Q: What does r2SCAN+rVV10 give for tetragonal germanium phosphide (space group I4mm, tetragonal)?
A: The unit cell volume (4 atoms) is 71.07 Å³.

Q: What does DFT-r2SCAN give for CsTi₃O₆ (space group Cm, monoclinic)?
A: The cell volume V is 330.0 Å³, the number of atoms in the cell is 20 and the volume per atom is 16.50 Å³.

Q: What does DFT-PBE give for Ba₂LaNbO₆ (space group C2/m, monoclinic)?
A: The conventional cell volume is 331.0 Å³ and the number of formula units Z is 2.

Q: What does MACE-MPA-0 (machine-learned potential) give for LiAgSe (space group Cmme)?
A: The volume of the unit cell is 272.2 Å³ and the number of atoms in the cell is 12.

Q: What does PET-OMAD-S (machine-learned potential) give for Zr3NbN4 (space group P-6m2)?
A: The volume of the unit cell (Z = 1) is 91.03 Å³.

Q: What does DFT-r2SCAN give for Ti₄OsBi₂ (space group I4/mcm, tetragonal)?
A: The volume of the unit cell is 572.3 Å³, the number of atoms in the cell is 28 and the volume per atom is 20.44 Å³.

Task: estimate the optB88-vdW result for ZrRu4Zn2Ge (space group P4/mmm).
Answer: volume of the conventional unit cell 118.5 Å³ and number of atoms in the cell 8

Q: What does DFT (LDA) give for Cd₄HgS₄Se (space group R3m, rhombohedral)?
A: The unit-cell volume (hexagonal axes) is 753.4 Å³ and the number of atoms in the cell is 30.

Task: estimate the DFT-r2SCAN result for Sr(OH)2 (space group Pnma).
Answer: unit cell volume (Z = 4) 232.6 Å³

Q: What does MACE-MPA-0 (machine-learned potential) give for CaLaFeTiO₆ (space group F4̄3m, cubic)?
A: The unit-cell volume (Z = 4) is 476.0 Å³.

Q: What does r2SCAN+D4 give for In₂SeS (space group P6̄m2, hexagonal)?
A: The unit cell volume is 226.4 Å³, the number of atoms in the cell is 8 and the volume per atom is 28.30 Å³.

Task: estimate the DFT-PBEsol result for Ga₄Al₄Sb₅As₃ (space group P3m1, trigonal).
Answer: cell volume 425.1 Å³ and number of formula units Z 1

Task: estimate the PET-OMAD-S (machine-learned potential) result for SnPbSeTe (space group P4/mmm, tetragonal).
Answer: volume of the unit cell 120.6 Å³ and number of formula units Z 1

Q: What does PET-OMAD-S (machine-learned potential) give for PbSiC₂ (space group P3m1, trigonal)?
A: The conventional cell volume is 112.1 Å³ and the number of formula units Z is 2.

Task: estimate the r2SCAN+D4 result for phosphorus pentachloride (space group C2/m, monoclinic).
Answer: unit cell volume (36 atoms) 910.8 Å³

Task: estimate the DFT-r2SCAN result for Pt3Ag5 (space group C2/m).
Answer: unit cell volume (Z = 2) 261.8 Å³

Q: What does DFT-r2SCAN give for Cd₂Zn₃Te₅ (space group I4̄m2, tetragonal)?
A: The unit cell volume is 622.5 Å³ and the number of atoms in the cell is 20.

Task: estimate the DFT-r2SCAN result for Ba₃SrPd₂O₆ (space group C2, monoclinic).
Answer: cell volume 406.7 Å³ and number of atoms in the cell 24

Q: What does DFT-PBEsol give for Zr2V6SiGe3 (space group C2)?
A: The volume of the conventional unit cell is 360.3 Å³ and the number of atoms in the cell is 24.

Q: What does DFT-HSE06 give for YMnTiO₄F (space group Pnma, orthorhombic)?
A: The unit cell volume is 431.7 Å³ and the number of atoms in the cell is 32.

Q: What does MACE-MPA-0 (machine-learned potential) give for Cu₂SiTe₃ (space group Cm, monoclinic)?
A: The volume of the conventional unit cell (Z = 2) is 321.7 Å³ and the volume per atom is 26.80 Å³.

Task: estimate the DFT-PBEsol result for Ge₂SiN₄ (space group Fd3̄m, cubic).
Answer: cell volume V 526.1 Å³ and number of formula units Z 8

Task: estimate the PET-OMat-S (machine-learned potential) result for full-Heusler LiIrGa₂.
Answer: volume of the unit cell 227.3 Å³ and number of formula units Z 4

Task: estimate the DFT-HSE06 result for molybdenum monocarbide (space group Cmcm, orthorhombic).
Answer: unit-cell volume (Z = 4) 87.64 Å³ and volume per atom 10.95 Å³

Q: What does DFT-PBEsol give for PtAg₃ (space group Pm3̄m, cubic)?
A: The volume of the unit cell (Z = 1) is 64.42 Å³.

Q: What does HISS give for Ba4Pt (space group Pm-3m)?
A: The unit cell volume is 265.9 Å³ and the number of formula units Z is 1.

Task: estimate the PET-OMat-S (machine-learned potential) result for Rb₂KNaCu₂P₂ (space group Pm, monoclinic).
Answer: volume of the unit cell 218.0 Å³, number of atoms in the cell 8 and volume per atom 27.25 Å³

Task: estimate the SevenNet-l3i5 (machine-learned potential) result for Sr₂TiO₃F₂ (space group P4/nmm, tetragonal).
Answer: unit cell volume (Z = 2) 232.2 Å³

Q: What does SCAN give for Sn₄Ge₃C (space group P4̄3m, cubic) (remark: doubtful)?
A: The cell volume V is 202.0 Å³, the number of formula units Z is 1 and the volume per atom is 25.25 Å³.

Q: What does r2SCAN+U give for MgVP₂O₇ (space group P2₁/c, monoclinic)?
A: The cell volume (Z = 4) is 494.1 Å³.

Task: estimate the DFT-PBEsol result for Pt₂CuAl (space group P4/mmm, tetragonal).
Answer: cell volume (4 atoms) 54.44 Å³ and volume per atom 13.61 Å³

Q: What does DFT-PBE give for Ti₂Si₂N₄SO (space group Cm, monoclinic)?
A: The cell volume (20 atoms) is 269.2 Å³.